DFT results

Ta2TiSiC4 (space group R3m)
functional: PBEsol+DMFT
electronic specific heat coefficient: 4.328 mJ/(mol K²)

SnIn2Au3 (space group P2_1/m)
functional: r2SCAN
E above hull: 65 meV per atom
atomization energy per atom: 3.22 eV per atom
density of states at the Fermi level: 0.36 per eV per atom
band-structure Sommerfeld coefficient γ_band: 5.04 mJ/(mol K²)
theoretical density: 11.47 g/cm^3
formation enthalpy with spin-orbit coupling: -0.170 eV per atom

Pt7Pd2Sr3 (space group R-3m)
functional: r2SCAN
E above hull: 0.0 meV per atom
atomization energy per atom: 5.23 eV per atom
density of states at the Fermi level: 0.53 per eV per atom
band-structure Sommerfeld coefficient γ_band: 15.0 mJ/(mol K²)
theoretical density: 13.27 g/cm^3
formation enthalpy with spin-orbit coupling: -0.755 eV per atom

PrPtPdAl (space group P63mc)
functional: PBEsol+DMFT
electronic specific heat coefficient: 4.844 mJ/(mol K²)